First-principles data

filled skutterudite Os4EuSb12 by HSE06 -> formation energy -0.25 eV per atom
Cu4Er4K2S9 in C2/m by r2SCAN -> formation energy -1.66 eV per atom
ZrPb3O5 in P-1 by r2SCAN+rVV10 -> formation energy -2.08 eV per atom
GaAl3In2N6 in Pm by PET-MAD-S 1.6+D3(BJ) (machine-learned potential) -> formation energy -0.96 eV per atom
InCdZn2Ca2Ba in R3m, (1+1) SL by r2SCAN -> formation energy -0.33 eV per atom
HfCaN2 in I41/amd by PBEsol -> formation energy -1.60 eV per atom
Sr3MnSnO7 in I4mm by r2SCAN+U -> formation energy -2.62 eV per atom
Zn2AgPd2Ca in P-3m1 by LDA -> formation energy -0.48 eV per atom
Al5PdCa in P4/mmm by r2SCAN -> formation energy -0.40 eV per atom
Ti5AgIn4 in P4/mmm by LDA (remark: doubtful: it includes the strain energy of another functional's geometry) -> formation energy -0.17 eV per atom
NiCo3Mn4 in P4/mmm by r2SCAN -> formation energy -0.18 eV per atom
BiGeRuO7 in Cmc21 by r2SCAN+rVV10 -> formation energy -1.13 eV per atom